Computed values

r2SCAN run on Ga3HfZn3 (P4/mmm) finished: cell volume (14 atoms) = 233.0 Å³